First-principles data

formula; space group; functional; Pu-projected spin moment magnitude from a calculation with spin-orbit coupling [μB]; total spin moment (SOC included) [μB per formula unit]
CsPu(AsO4)2; P-3; r2SCAN+U; 2.62; 2.85